Calculated properties

Zn$_3$SrO$_4$ (space group Pm$\bar{3}$m) was studied in r2SCAN, where its volume of the unit cell (Z = 1) equals 94.83 Å³.
Within PBEsol, Ti2WMoC4 (space group C2/m) is found to have a volume of the unit cell of 160.0 Å³ and a number of formula units Z of 2.